{"formula": "Zr4W2Ga3C3", "sg": "C2/c, monoclinic", "xc": "r2SCAN", "hull distance [meV atom⁻¹]": 22, "energy of cohesion [eV per atom]": 6.49, "electronic density of states at the Fermi level N(E_F) [per eV per atom]": 0.30, "unrenormalised electronic heat capacity coefficient [mJ/(mol K²)]": 8.4, "crystal density [g/cc]": 8.88, "formation enthalpy with spin-orbit coupling [eV per atom]": -0.646}